First-principles data

B6C (space group #166) | r²SCAN + SOC (remark: The undoped crystal's own electrons and holes change the coefficient by 10 μV/K or more up to 10²¹ per cm³ at 300 K, up to 10²¹ at 600 K and up to 10²¹ at 900 K, and the second set's often at heavier doping and lower temperature too. Those values hang on the overlap, and on giving electrons and holes the same relaxation time. r2SCAN can close a real gap) | electrical conductivity per relaxation time σ/τ of the undoped material at 300 K: 42 ×10¹⁸ per Ω m s | electrical conductivity per relaxation time σ/τ of the undoped material at 600 K: 48 ×10¹⁸ per Ω m s | electrical conductivity per relaxation time σ/τ of the undoped material at 900 K: 54 ×10¹⁸ per Ω m s
LuBiO2 (space group #166) | r²SCAN + SOC (remark: The undoped crystal's own electrons and holes change the coefficient by 10 μV/K or more up to 10²¹ per cm³ at 300 K, up to 10²¹ at 600 K and up to 10²¹ at 900 K, and the second set's often at heavier doping and lower temperature too. Those values, of which some even have their sign reversed, hang on the overlap, and on giving electrons and holes the same relaxation time. r2SCAN can close a real gap. HSE06 gives these bands no gap) | intrinsic a-axis conductivity per unit relaxation time (σa/τ) at T = 300 K: 820 ×10¹⁸ per Ω m s | intrinsic a-axis conductivity per unit relaxation time (σa/τ) at T = 600 K: 810 ×10¹⁸ per Ω m s | intrinsic a-axis conductivity per unit relaxation time (σa/τ) at T = 900 K: 810 ×10¹⁸ per Ω m s | conductivity-to-relaxation-time ratio (undoped, c direction, 300 K): 3.2 ×10¹⁸ per Ω m s | conductivity-to-relaxation-time ratio (undoped, c direction, 600 K): 4.4 ×10¹⁸ per Ω m s | conductivity-to-relaxation-time ratio (undoped, c direction, 900 K): 5.9 ×10¹⁸ per Ω m s